Formula; Symmetry; Case; Method; Remark; Result
Ba3Sn2S7; P21/c; -; r2SCAN and r2SCAN+rVV10; -; total (electronic + ionic) dielectric constant 12.3
BiFe2OsO8; Cmmm; -; r2SCAN+U; -; "plasma frequency 0.61 eV; root-mean-square Fermi velocity 1.03 ×10⁵ m/s; ρ_0 × λ 153 ×10⁻¹⁶ Ω m²; min. plasma freq. 0.23 eV; largest intraband plasma frequency 0.80 eV; electrical resistivity times electron mean free path (ρ·λ) for transport along the best axis 94.1 ×10⁻¹⁶ Ω m²"
U2FeSe5; C2/c; -; r2SCAN; -; "Bader partial charge averaged over Fe sites 1.00 e; Bader partial charge averaged over U sites 1.99 e; Bader partial charge averaged over Se sites -0.99 e"
FeSbO2Br; P21; -; r2SCAN+U+rVV10; -; "electron DOS mass m_de 9.7 m0; effective conduction band density of states (300 K) 7.5e+20 cm^-3; energy distance to the next-lowest conduction band with the same spin orientation 0.07 eV; valence-band hole effective mass 2.6 m0; valence-band density-of-states effective mass 4.3 m0; effective density of states in the valence band at room temperature 2.2e+20 cm^-3"
Ba3GeO4; Pmn21; conduction electrons; HSE06 + SOC; -; "Seebeck coefficient S at T = 900 K and doping concentration 1e+18 cm⁻³ -766 μV/K; Seebeck coefficient S at T = 900 K and doping concentration 1e+19 cm⁻³ -567 μV/K; Seebeck coefficient S at T = 900 K and doping concentration 1e+20 cm⁻³ -371 μV/K; Seebeck coefficient S at T = 900 K and doping concentration 1e+21 cm⁻³ -185 μV/K"
Sn2OClF; Cmme; -; r2SCAN; -; "effective hole mass parallel to b 0.61 m0; a-axis hole effective mass 3.5 m0; effective mass of holes in the c direction 7.5 m0"
Be2KCsBr6; Cm; biaxial ε_∥ = -1.5%, (100) plane; PBEsol+D3(BJ); -; mean atomic volume 27.4 A^3/atom
Y3Cu4Ga2; C2/m; -; r2SCAN; -; "real part ε_1 of the complex permittivity for 633 nm light -9.4; imaginary relative permittivity (2nk) at 633 nm 11"
Au5Ag4Cu; P4/mmm; -; r2SCAN; -; "volume-normalized absorption cross section of a small nanosphere in water (400–700 nm) 34 μm²/μm³; volume-normalized absorption cross section of a small nanosphere in water (700–1350 nm) 0.90 μm²/μm³"
Bi3Mn2; R-3c; -; MACE-MPA-0 (machine-learned potential); -; bulk modulus K 51 GPa
Sc6TeO12; R-3; Te antisite on the Sc site; r2SCAN with HSE06 band edges; further charges may be stable; PL FWHM (300 K, electron capture, initial charge +3) 0.77 eV
W5TaTi4N10; Cm; -; r2SCAN; -; "density ρ 11.96 g/cm^3; cohesive energy of the solid 6.84 eV/atom; total DOS at the Fermi energy 0.13 per eV per atom"
VBaSi2O7; Cmcm; 300 K; r2SCAN+U; -; "lattice thermal conductivity κ_L in the a direction 7.8 W/(m·K); κ_L along b 3.5 W/(m·K); κ_L along c 7.8 W/(m·K)"
Hg3AgCl8; P-1; -; r2SCAN+rVV10; -; "average QTAIM atomic volume of Ag 17.2 Å^3; average QTAIM atomic volume of Hg 20.9 Å^3; average QTAIM atomic volume of Cl 28.5 Å^3"
Ca4HoO10B3; Cm; -; HSE06; 4f levels left out; calculated bandgap energy 6.24 eV
Nb14WPd; Cmmm; -; r2SCAN; -; bulk modulus K 186 GPa
RhPt5Cu2; Pbam; -; r2SCAN; -; "real part ε_1 of the complex permittivity for 633 nm light -20; imaginary relative permittivity (2nk) at 633 nm 22"
TiPaFe2O6; P1; -; r2SCAN+U; -; magnetization 0.096 T
a-H34Si66 (ρ = 2.218 g/cm³); -; -; r2SCAN with HSE06's shift; "a learned potential made the glass; this method failed a lab check: refractive index"; n (λ = 633 nm) 3.688
TmPr2Tl3Te6; C2/m; -; r2SCAN+rVV10; -; "distance between the nearest thulium and tellurium atoms 3.06 Å; distance between the nearest praseodymium and tellurium atoms 3.19 Å; distance between the nearest thallium and tellurium atoms 3.41 Å"
Hg7Au3; C2/m; -; r2SCAN; -; formation energy per atom 0.04 eV/atom
indium orthoarsenate (InAsO4); I41/amd; -; HSE06; -; "calculated minimum direct energy gap 3.86 eV; calculated band gap in the presence of spin-orbit coupling 3.86 eV"
Au4Pd3Mg; C222; -; r2SCAN; -; "Im ε_inter at ħω = 0.5 eV 69; Im ε_inter at ħω = 0.75 eV 34; Im ε_inter at ħω = 1 eV 29; Im ε_inter at ħω = 1.25 eV 20; Im ε_inter at ħω = 1.5 eV 18; Im ε_inter at ħω = 2 eV 16"
V2MnIr2CuAl2; P-4m2; -; r2SCAN; -; density ρ 10.2 g/cm^3